TmVO3 in Pnma; r2SCAN+U; √⟨u_a²⟩ of O at 298 K 0.070 Å; root-mean-square displacement of oxygen atoms along b at 298 K 0.077 Å; rms displacement of O along c at 298 K 0.074 Å
CaRbBr$_{3}$ in Pnma; r2SCAN+rVV10; √⟨u_a²⟩ of Br at 298 K 0.174 Å; root-mean-square displacement of bromine atoms along b at 298 K 0.175 Å; rms displacement of Br along c at 298 K 0.182 Å
ZrMgBa$_{2}$Se$_{5}$ in Cmc2$_{1}$; r2SCAN+rVV10; √⟨u_a²⟩ of Ba at 298 K 0.095 Å; root-mean-square displacement of barium atoms along b at 298 K 0.113 Å; rms displacement of Ba along c at 298 K 0.124 Å; √⟨u_a²⟩ of Mg at 298 K 0.108 Å; root-mean-square displacement of magnesium atoms along b at 298 K 0.138 Å; rms displacement of Mg along c at 298 K 0.121 Å
ScCuSrTe$_{2}$Se in Cmcm; r2SCAN+rVV10; √⟨u_a²⟩ of Sr at 298 K 0.097 Å; root-mean-square displacement of strontium atoms along b at 298 K 0.113 Å; rms displacement of Sr along c at 298 K 0.114 Å; √⟨u_a²⟩ of Cu at 298 K 0.132 Å; root-mean-square displacement of copper atoms along b at 298 K 0.120 Å; rms displacement of Cu along c at 298 K 0.125 Å
ZrTeO$_{5}$ in C2/c; DFT-r2SCAN; √⟨u_a²⟩ of Zr at 298 K 0.051 Å; root-mean-square displacement of zirconium atoms along b at 298 K 0.057 Å; rms displacement of Zr along c at 298 K 0.064 Å; √⟨u_a²⟩ of Te at 298 K 0.044 Å; root-mean-square displacement of tellurium atoms along b at 298 K 0.049 Å; rms displacement of Te along c at 298 K 0.048 Å
AlCs$_{2}$P$_{3}$O$_{10}$ in P2$_{1}$/c; DFT-r2SCAN; √⟨u_a²⟩ of Cs at 298 K 0.150 Å; root-mean-square displacement of cesium atoms along b at 298 K 0.148 Å; rms displacement of Cs along c at 298 K 0.135 Å; √⟨u_a²⟩ of Al at 298 K 0.096 Å; root-mean-square displacement of aluminum atoms along b at 298 K 0.096 Å; rms displacement of Al along c at 298 K 0.076 Å
defect chalcopyrite Ga$_{2}$CdTe$_{4}$; r2SCAN+rVV10; rms displacement of Cd along c at 298 K 0.140 Å; √⟨u_⊥c²⟩ of Cd at 298 K 0.131 Å; rms displacement of Ga along c at 298 K 0.113 Å; √⟨u_⊥c²⟩ of Ga at 298 K 0.122 Å; rms displacement of Te along c at 298 K 0.115 Å; √⟨u_⊥c²⟩ of Te at 298 K 0.117 Å
tetragonal Cu$_{3}$YBa$_{2}$O$_{6}$ in P4/mmm; DFT-r2SCAN; rms displacement of O along c at 298 K 0.106 Å; √⟨u_⊥c²⟩ of O at 298 K 0.088 Å